DFT (r2SCAN) gives the magnesium indium vanadium oxide Mg2InVO6 (Cc) (+1% (001) biaxial strain) an energy difference ΔE with respect to the unstrained lattice of 1.076 meV per atom and a ⟨σ∥⟩ (tension positive) of 1.618 GPa.

DFT (LDA) gives a 2D form of indium gallium selenide InGa3Se4 (Cm) (N = 2 layers) (remark: doubtful) a surface electron affinity χ of 4.65 eV.